Computed values

C1 Sn1 Ti3 in Pm-3m by SevenNet-l3i5 (machine-learned potential) => polycrystalline longitudinal elastic wave velocity vl 6.451 km/s, polycrystalline shear wave velocity 3.219 km/s, Debye temperature derived from elastic moduli 431.5 K
Fe3 Si1 Ti2 in P-3m1 by r²SCAN => polycrystalline longitudinal elastic wave velocity vl 7.991 km/s, polycrystalline shear wave velocity 4.726 km/s, Debye temperature derived from elastic moduli 685.8 K
Pt7 Sn1 in Fm-3m by GFN1-xTB (tight binding) => polycrystalline longitudinal elastic wave velocity vl 3.506 km/s, polycrystalline shear wave velocity 0.954 km/s, Debye temperature derived from elastic moduli 126.9 K
Ba2CdSeO6 in Fm-3m by MACE-MPA-0+D3(BJ) (machine-learned potential) => polycrystalline longitudinal elastic wave velocity vl 5.157 km/s, polycrystalline shear wave velocity 2.883 km/s, Debye temperature derived from elastic moduli 396.9 K
Ag1 Mg1 Pt6 in Fm-3m by LDA => polycrystalline longitudinal elastic wave velocity vl 4.372 km/s, polycrystalline shear wave velocity 2.062 km/s, Debye temperature derived from elastic moduli 280.7 K
Ir1 Rh7 in Fm-3m by PET-MAD-S 1.6 (machine-learned potential) => polycrystalline longitudinal elastic wave velocity vl 5.794 km/s, polycrystalline shear wave velocity 3.376 km/s, Debye temperature derived from elastic moduli 464.7 K
C1 Ga3 N3 Sn1 in Pm by PBEsol => polycrystalline longitudinal elastic wave velocity vl 6.844 km/s, polycrystalline shear wave velocity 3.912 km/s, Debye temperature derived from elastic moduli 556.7 K
inverse perovskite Yb3AlC by PBEsol => polycrystalline longitudinal elastic wave velocity vl 2.742 km/s, polycrystalline shear wave velocity 1.189 km/s, Debye temperature derived from elastic moduli 139.2 K